Simulation summary

Within r2SCAN+U, monoclinic KNiOs2O8 (potassium nickel osmium oxide) (C2/m) is found to have an oxygen 2p occupation number per atom of 4.8 and an occupied O 2p band center relative to the Fermi level of -4.96 eV.
Within r2SCAN+rVV10, monoclinic C10H11Cl2NO2 (Pc) is found to have a valence-band separation Ev1 − Ev2 of 0.00 eV.
A copper-for-tin substitution in cubic Ti-Sn compound Ti3Sn (Pm-3m) (1 out of 8) was studied in MS-PBEl, where its DOS near EF (about ±0.4 eV) equals 1.341 states/eV per atom.
hexagonal Sc3RhGa3Si2 (scandium rhodium gallium silicide) (P-62m) was studied in r2SCAN meta-GGA, where its Fermi-level density of states equals 0.27 per eV per atom.
orthorhombic ZnRhF7 (zinc rhodium fluoride) (Imma) was studied in r2SCAN meta-GGA, where its Zn a-axis RMS displacement at 298 K equals 0.085 Å, its r.m.s. amplitude of vibration of zinc parallel to the b axis at 298 K equals 0.109 Å, its rms vibrational amplitude of zinc in the c direction at 298 K equals 0.149 Å, its Rh a-axis RMS displacement at 298 K equals 0.108 Å, its r.m.s. amplitude of vibration of rhodium parallel to the b axis at 298 K equals 0.116 Å and its rms vibrational amplitude of rhodium in the c direction at 298 K equals 0.140 Å.
rhombohedral At3 Pb1 Rb1 (R3c) was studied in HSE06 with spin-orbit coupling, where its HSE06 band gap including spin-orbit coupling equals 0.46 eV, its VB-edge spin splitting Δv from HSE06 equals 81 meV, its HSE06 linear spin-splitting constant α_VBM equals 1.55 eV Å, its Rashba character of the spin texture around the valence band maximum in HSE06 equals 100 %, its fraction of the valence-band-edge spin texture along a single axis (HSE06) equals 50 % and its overall single-axis fraction of the VBM spin texture (HSE06) equals 50 %.
Pm-3m CsPbF3(110) on Pm-3m BaSnO3(110) was studied in r2SCAN+rVV10 with HSE06 band edges, where its VBO (CsPbF3 relative to BaSnO3) equals 1.81 eV and its CBO (CsPbF3 relative to BaSnO3) equals 1.98 eV.
Within GFN1-xTB (tight binding), tetragonal ordered Ge0.875Si0.125 (P-4m2) (+2% [100] uniaxial strain) is found to have a strain energy of 2.426 meV per atom and a longitudinal stress in uniaxial tension (+) or compression (−) of 1.595 GPa.
a film of rock-salt KF(100) on rhombohedral Sr3P2O8(01-15), coincidence cell 2 was studied in r2SCAN+rVV10 with HSE06 band edges, where its VBO (KF relative to Sr3P2O8) equals -1.61 eV and its CBO (KF relative to Sr3P2O8) equals -0.749 eV.
Conduction electrons in monoclinic Er1 F1 Na1 O4 P1 (C2/m) was studied in r2SCAN + SOC, where its maximum S²σ/τ at 300 K equals 2.9 ×10¹⁰ W/(m K² s), its maximum S²σ/τ at 600 K equals 8.2 ×10¹⁰ W/(m K² s) and its maximum S²σ/τ at 900 K equals 15 ×10¹⁰ W/(m K² s).
cubic double perovskite Rb2NaBiF6 was studied in HSE06 hybrid DFT, where its theoretical min. direct gap equals 6.49 eV, its theoretical band gap in the presence of spin-orbit coupling equals 5.35 eV and its theoretical minimum direct band gap with spin-orbit coupling equals 5.58 eV.
HoPtSb (F-43m) was studied in r2SCAN meta-GGA, where its average Ho vibrational frequency ωav equals 123 cm^-1, its average Pt vibrational frequency ωav equals 94 cm^-1 and its average Sb vibrational frequency ωav equals 135 cm^-1.
Within r2SCAN+rVV10, a (011) slab of orthorhombic CsDyCdTe3 (cesium dysprosium cadmium telluride) (Cmcm) (Cd termination above Te) is found to have a surface energy σ of 0.42 J m⁻².
rhombohedral tantalum ditelluride (R-3m) was studied in r2SCAN+D3(BJ), where its formation energy equals -0.38 eV atom⁻¹.
Within r2SCAN meta-GGA, rhombohedral Y-Pt-Ag compound Y4Pt3Ag (R-3m) is found to have a real part of the dielectric function at 633 nm of -3.5 and an imaginary permittivity ε″ at 633 nm of 7.3.
Within MACE-MPA-0+D3(BJ) (machine-learned potential), a phosphorus-for-sulfur substitution (next to 3 Sn) in monoclinic Hf1 S2 Se2 Sn1 (C2/m) (1 out of 8) is found to have a substitution energy E_sub of 1.91 eV.